Calculated properties

TlPrHgTe3 (thallium praseodymium mercury telluride) (space group #160) by r2SCAN+rVV10 (remark: 4f moments left out) → net magnetic moment 0.00 μB/formula unit
K3LiNp2Te6 (potassium lithium neptunium telluride) (space group #12) by r2SCAN+rVV10 → net magnetic moment 0.00 μB/formula unit
MnRuCoAl intermetallic (space group #216) by mBEEF (remark: other calculations of this phase find no net moment) → net magnetic moment 3.05 μB/formula unit
Mg4Al3O (magnesium aluminum oxide) (space group #166) by r²SCAN → net magnetic moment 0.00 μB/formula unit
HgCd3Se4 (mercury cadmium selenide) (space group #215) by r2SCAN+rVV10 → net magnetic moment 0.00 μB/formula unit
Tl2BiAs (thallium bismuth arsenide) (space group #122) by r2SCAN+rVV10 → net magnetic moment 0.00 μB/formula unit
YCuGa3 intermetallic (space group #107) by r²SCAN → net magnetic moment 0.00 μB/formula unit
LaNiN (lanthanum nickel nitride) (space group #131) by PBE → net magnetic moment 0.00 μB/formula unit
Pt4CoNi intermetallic (space group #129) by PBEsol (remark: another spin order may be lower) → net magnetic moment 4.08 μB/formula unit
MnFeAlGaF10 (space group #8) by PBE (remark: another spin order may be lower) → net magnetic moment 9.00 μB/formula unit
Sc3Hf3MnTe2 (scandium hafnium manganese telluride) (space group #189) by r2SCAN+rVV10 → net magnetic moment 2.96 μB/formula unit
Ca3Sc4O9 (calcium scandium oxide) (space group #155) by r²SCAN → net magnetic moment 0.00 μB/formula unit
YPt2Be2 intermetallic (space group #139) by LDA → net magnetic moment 0.00 μB/formula unit
KAg2Te2 (potassium silver telluride) (space group #11) by r2SCAN+rVV10 → net magnetic moment 0.00 μB/formula unit
AgVO3 (space group I41) by r2SCAN+U → net magnetic moment 0.00 μB/formula unit
La2V2As2O3 (space group #139) by r²SCAN → net magnetic moment 0.00 μB/formula unit
CrMn2Pd intermetallic (space group #63) by r²SCAN → net magnetic moment 4.34 μB/formula unit
Cr3PtSeTe3 (space group P3m1) by PBEsol (remark: another spin order may be lower) → net magnetic moment 9.66 μB/formula unit
Cd2AsVO6 (space group #36) by r²SCAN → net magnetic moment 0.00 μB/formula unit
PuAl3 (space group R-3m) by BEEF-vdW (remark: not the ground state) → net magnetic moment 5.48 μB/formula unit
Pr3Pt8Ga3 intermetallic (space group #71) by r²SCAN (remark: 4f moments left out) → net magnetic moment 0.00 μB/formula unit
NaFeSn2O6 (sodium iron tin oxide) (space group #15) by LAK (remark: not the ground state) → net magnetic moment 5.0 μB/formula unit
pseudobrookite-type cobalt dititanate by r2SCAN+U → net magnetic moment 0.00 μB/formula unit
PdP4 (space group C2/m) by r²SCAN → net magnetic moment 0.00 μB/formula unit